(100)-oriented titanium monosilicide surface in Cmmm, 10.9 Å thick film by SevenNet-l3i5 (machine-learned potential) => surface energy per unit area 1.40 J m-2
IrYB in Pnma by r2SCAN => theoretical density 9.77 g/cm3, decomposition energy ΔE_d (compound minus competing phases) 92 meV/atom, cohesive energy 6.53 eV per atom, N(E_F) 0.40 per eV per atom